| Formula | Space group | Method | Result |
|---|---|---|---|
| AcKS4Si | P21/m | r2SCAN+rVV10 | atomic volume 26.3 Å³/atom |
| Al4CeCu4Ga4 | I4/mmm | r2SCAN | crystallographic density D_x 6.50 g/cc; decomposition energy (negative if stable) 45 meV per atom; cohesive energy E_c 3.79 eV per atom; Fermi-level density of states 0.32 per eV per atom |